Simulation summary

Compound, Symmetry, Case, Method, Remark, ω_max(Γ) [cm-1]
Ni6TaSb, Cmmm, on the lattice of Ni6BiSb, DFT (PBEsol), without LO-TO splitting, 234